Computed values

* Fm-3m KF(100) on Pca21 ZrO2(100): r2SCAN+rVV10 work of separation 0.792 J/m², shortest distance across 2.22 Å, interface dipole -2.91 eV
* C2/c Li3TaO4 (001) grown on R3m GeTe (11-20): r2SCAN+rVV10 work of separation 0.396 J/m², shortest distance across 1.90 Å, interface dipole -0.889 eV
* R-3m MgCN2 (11-20) grown on P42/mnm SnO2 (101), fit 3: r2SCAN+rVV10 work of separation 1.10 J/m², shortest distance across 2.00 Å, interface dipole -1.25 eV
* Pm-3m ScRh3 (110) grown on R-3m Sb (0001): r2SCAN+rVV10 work of separation 2.78 J/m², shortest distance across 2.53 Å, contact potential 0.180 eV
* R-3m PtCoO2 (11-20) grown on Pnma SnSe (100): r2SCAN+rVV10 (remark: this method failed a lab check: work of separation) work of separation 1.40 J/m²
* Fm-3m Cu(111) on P63/mmc GaSe(0001), fit 2: r2SCAN+rVV10 (remark: this method failed a lab check: work of separation) work of separation 0.608 J/m²
* Pnma TiB (001) grown on Fm-3m MgO (100): r2SCAN+rVV10 (remark: this method failed a lab check: work of separation) work of separation 2.04 J/m²
* P-3m1 Ba5Ta4O15(0001) on P42/mnm MnF2(101): r2SCAN+rVV10 work of separation 0.51 J/m², shortest distance across 2.76 Å, interface dipole -0.55 eV
* I-42d CuGaSe2(110) on P-4m2 AlInP2(100) [zincblende (110)]: r2SCAN+rVV10 work of separation 1.64 J/m², shortest distance across 2.23 Å, interface dipole -0.06 eV
* Fm-3m MgO (100) grown on P63/mmc MgMoN2 (10-12): r2SCAN+rVV10 work of separation 1.07 J/m², shortest distance across 2.15 Å, interface dipole -1.71 eV
* Amm2 BaTiO3 (100) grown on F-43m AlAs (100), fit 2: r2SCAN+rVV10 work of separation 1.77 J/m², shortest distance across 1.75 Å, interface dipole -0.655 eV
* F-43m SiGe (110) grown on Fm-3m NaCl (110): r2SCAN+rVV10 work of separation 0.683 J/m², shortest distance across 2.46 Å, interface dipole 1.97 eV
* Cu(111) on Ga2O3(11−20) (corundum structure): r2SCAN+rVV10 (remark: this method failed a lab check: a work of adhesion's change between two substrates) work of separation 1.33 J/m², work of adhesion (at most twice the metal's surface energy) 1.33 J/m², contact angle 106 degrees
* P4/nmm PrOI (001) grown on P213 ZrOS (100): r2SCAN+rVV10 work of separation 0.49 J/m², shortest distance across 3.06 Å, interface dipole -0.82 eV
* C2/m In2Si2O7 (010) grown on Fm-3m GeTe (111): r2SCAN+rVV10 work of separation 1.04 J/m², shortest distance across 1.91 Å, interface dipole -0.418 eV
* I-42d CdSnP2(101) on I-42d ZnSnP2(101), fit 3: r2SCAN+rVV10 work of separation 1.83 J/m², shortest distance across 2.36 Å
* P-3m1 Rb2PtC2 (10-10) grown on Pm-3m SrTiO3 (110): r2SCAN+rVV10 work of separation 0.51 J/m², shortest distance across 2.68 Å, interface dipole -1.93 eV
* P4/nmm SrTiN2 (001) grown on I41/amd TiO2 (112): r2SCAN+rVV10 work of separation 0.948 J/m², shortest distance across 2.49 Å, interface dipole -2.46 eV
* I4/mmm In (101) grown on P4/mbm Mo3B2 (201), fit 2: r2SCAN+rVV10 work of separation 2.39 J/m², shortest distance across 2.42 Å, contact potential -0.782 eV
* Fd-3m TiW (100) [bcc (100)] grown on Fm-3m MgO (100): r2SCAN+rVV10 (remark: this method failed a lab check: work of separation) work of separation 1.03 J/m²
* Pm-3m YB6 (111) grown on Fm-3m ScB12 (111): r2SCAN+rVV10 work of separation 3.50 J/m², shortest distance across 1.69 Å, contact potential -1.92 eV
* Cmcm YGe3 (001) grown on R-3m RbHoS2 (0001): r2SCAN+rVV10 (remark: this method failed a lab check: work of separation) work of separation 0.28 J/m²
* C2/c Cu6Sn5(001) on P63/mmc Dy(10-10): r2SCAN+rVV10 work of separation 2.79 J/m², shortest distance across 2.65 Å, contact potential 0.970 eV
* Pnma TiSi(001) on P-3m1 MgO2H2(0001): r2SCAN+rVV10 (remark: this method failed a lab check: work of separation) work of separation 0.596 J/m²
* Im-3m Cr (110) grown on Pm-3m RbGeI3 (110): r2SCAN+rVV10 (remark: this method failed a lab check: work of separation) work of separation 1.57 J/m²
* Pm-3m BaMoO3 (100) grown on P63/mmc LiO (10-12): r2SCAN+rVV10 (remark: this method failed a lab check: work of separation) work of separation 3.52 J/m²
* R3m NiS (02-21) grown on Pm-3m LaSn3 (110): r2SCAN+rVV10 work of separation 1.76 J/m², shortest distance across 2.57 Å, contact potential 2.06 eV
* I-42d CuBS2 (110) grown on P63/mmc MoS2 (0001): r2SCAN+rVV10 work of separation 0.277 J/m², shortest distance across 3.28 Å, interface dipole -0.139 eV
* Pm-3m YAg (110) grown on P63mc GaN (11-20): r2SCAN+rVV10 (remark: this method failed a lab check: work of separation) work of separation 2.23 J/m²
* R-3m SrCN2 (01-12) grown on P43212 Cu2S (100): r2SCAN+rVV10 work of separation 0.62 J/m², shortest distance across 2.01 Å, interface dipole -1.00 eV
* F-43m BAs (110) grown on I4/mmm Ca4Bi2O (001), fit 2: r2SCAN+rVV10 work of separation 0.532 J/m², shortest distance across 2.71 Å, interface dipole 1.25 eV
* P21/c MoO2 (010) grown on R-3 In6WO12 (0001): r2SCAN+rVV10 (remark: this method failed a lab check: work of separation) work of separation 1.10 J/m²